Calculated properties

Cs2Ag2ZrSe4 in C2
functional: GGA-PBEsol
volume of the unit cell: 1103 Å³
number of atoms in the cell: 36

Hf2SnPtSe8 in P2/m
functional: rVV10
volume of the unit cell: 304.4 Å³
number of atoms in the cell: 12
volume per atom: 25.36 Å³